DFT results

Formula & Symmetry & Functional & Remark & Result \\
\hline
PtNO$_{2}$F$_{6}$ & No. 65 & PBEsol+SOC & - & magnetic moment 0.48 μB/formula unit \\
Co4Be2AlB & I4/mmm & r2SCAN & - & magnetic moment 0.00 μB per formula unit \\
Fe$_{2}$WZr & No. 123 & LDA & another spin order may be lower & total spin moment per formula unit 1.87 μB \\
NaCu2H3S2O10 & C2/m & r2SCAN & - & total spin moment per formula unit 0.00 μB \\